Calculated properties

Electrons in Sr2Al2O5 (space group Ima2) was studied in r²SCAN+SOC, where its maximum S²σ/τ at 300 K equals 2.8 ×10¹⁰ W/(m K² s), its maximum S²σ/τ at 600 K equals 7.5 ×10¹⁰ W/(m K² s) and its maximum S²σ/τ at 900 K equals 13 ×10¹⁰ W/(m K² s).

Within r²SCAN+SOC, electrons in the conduction band of γ-PbGe4O9 is found to have a maximum S²σ/τ at 300 K of 9.6 ×10¹⁰ W/(m K² s), a maximum S²σ/τ at 600 K of 19 ×10¹⁰ W/(m K² s) and a maximum S²σ/τ at 900 K of 22 ×10¹⁰ W/(m K² s).

Within r²SCAN+SOC, electrons in the conduction band of tetragonal Ag2AuAsS4 (space group I-4) (remark: The undoped crystal's own electrons and holes change the coefficient by 10 μV/K or more up to 10¹⁸ per cm³ at 600 K and up to 10¹⁹ at 900 K, and the second set's often at heavier doping and lower temperature too. Those values hang on the gap, and on giving electrons and holes the same relaxation time. r2SCAN usually makes a gap too narrow. HSE06 gives these bands a gap of 0.83 eV) is found to have a (PF/τ)_max (600 K, abs(S) ≥ 100 μV/K) of 2.8 ×10¹⁰ W/(m K² s) and a (PF/τ)_max (900 K, abs(S) ≥ 100 μV/K) of 6.4 ×10¹⁰ W/(m K² s).

Within r²SCAN+SOC, electrons in the conduction band of tetragonal Sr-Zn-Bi compound SrZnBi2 (space group I4/mmm) (remark: The undoped crystal's own electrons and holes change the coefficient by 10 μV/K or more up to 10²⁰ per cm³ at 300 K, up to 10²¹ at 600 K and up to 10²¹ at 900 K, and the second set's often at heavier doping and lower temperature too. Those values hang on the overlap, and on giving electrons and holes the same relaxation time. r2SCAN can close a real gap. HSE06 gives these bands no gap) is found to have a maximum S²σ/τ at 300 K of 79 ×10¹⁰ W/(m K² s), a maximum S²σ/τ at 600 K of 120 ×10¹⁰ W/(m K² s) and a maximum S²σ/τ at 900 K of 100 ×10¹⁰ W/(m K² s).